{"formula": "barium tantalum oxide Ba3Ta2O8", "sg": "R-3m", "xc": "r²SCAN", "magnetization M [Bohr magnetons per atom]": 0.0}
{"formula": "Gd2O2Te", "sg": "I4/mmm", "xc": "r²SCAN", "magnetization M [Bohr magnetons per atom]": 0.0}
{"formula": "hafnium vanadium oxide HfV2O5", "sg": "Cc", "xc": "r²SCAN+U", "magnetization M [Bohr magnetons per atom]": 0.0}
{"formula": "Nb3Mn2Fe intermetallic", "sg": "P4/mmm", "xc": "r²SCAN", "magnetization M [Bohr magnetons per atom]": 0.2}
{"formula": "lanthanum indium silicide La3InSi", "sg": "Fmm2", "xc": "r²SCAN", "magnetization M [Bohr magnetons per atom]": 0.2}
{"formula": "niobium chromium carbide Nb2Cr2C3", "sg": "R-3m", "xc": "r²SCAN", "magnetization M [Bohr magnetons per atom]": 0.0}
{"formula": "Ni2Co3 intermetallic", "sg": "I4/mmm", "xc": "GGA-PBEsol", "magnetization M [Bohr magnetons per atom]": 1.3, "experiment": "Co0.6Ni0.4 (alloy, Fm-3m): saturation moment per atom 1.33 μB"}
{"formula": "Ce2In3Ge3", "sg": "P1", "xc": "r²SCAN", "remark": "the magnetic order is undecided", "magnetization M [Bohr magnetons per atom]": 0.0}
{"formula": "Ba4GeC3", "sg": "C2/m", "xc": "r²SCAN", "magnetization M [Bohr magnetons per atom]": 0.0}
{"formula": "silver bismuth ruthenium oxide AgBi2RuO6", "sg": "R3", "xc": "r²SCAN", "magnetization M [Bohr magnetons per atom]": 0.0}
{"formula": "Tl2MnSnTe4", "sg": "I-42m", "case": "(100) surface, 4.2 Å film", "xc": "r²SCAN", "remark": "not the ground state", "magnetization M [Bohr magnetons per atom]": 0.6}
{"formula": "La2WN4", "sg": "Aea2", "xc": "r²SCAN", "magnetization M [Bohr magnetons per atom]": 0.0}